| Compound | Symmetry | Functional | Result |
|---|---|---|---|
| zeta′-Au$_5$Sn | - | DFT-r2SCAN | linear strain along a (%) per 1% increase in volume 0.33; Δc/c (%) per 1% ΔV/V 0.34 |
| ZnInAsTe | R3m | r2SCAN+rVV10 | linear strain along a (%) per 1% increase in volume 0.33; Δc/c (%) per 1% ΔV/V 0.34 |
| Ge2Sb2S5 | P-3m1 | r2SCAN+rVV10 | linear strain along a (%) per 1% increase in volume 0.11; Δc/c (%) per 1% ΔV/V 0.78 |
| brannerite-type ZnV2O6 | C2/m | DFT-r2SCAN | linear strain along a (%) per 1% increase in volume 0.18; percentage b-axis strain at 1% volumetric strain 0.01; Δc/c (%) per 1% ΔV/V 0.43 |